Computed values

DFT (r2SCAN) predicts that EuNi5In (R-3m) has an absorption of a small sphere in water (400 to 700 nm) of 19 μm²/μm³ and an absorption of a small sphere in water (700 to 1350 nm) of 4.3 μm²/μm³.